Calculated properties

- Tl4As2S5 [Cm]: r2SCAN+rVV10 cell volume V 593.6 Å³, number of formula units Z 2
- Ru-Cu compound RuCu [P-6m2]: PET-OMat-S (machine-learned potential) cell volume V 26.13 Å³, number of atoms in the cell 2